DFT results

PBEsol predicts that CaCrF5 (C2/c) (remark: other calculations of this phase find no net moment) has a magnetic moment of 3.00 μB per formula unit. HSE06 gives CoAl2TeO8 (Cmmm) (remark: other calculations of this phase find no net moment) a net magnetic moment of 1.00 μB/formula unit. r2SCAN+U gives Sr2CrCl6 (C2) (remark: the magnetic order is undecided) a total spin moment of 4.00 μB/formula unit. PBEsol gives Pu4CeCo3 (I4/mcm) (remark: doubtful; another spin order may be lower) a magnetic moment of 19.90 μB/formula unit.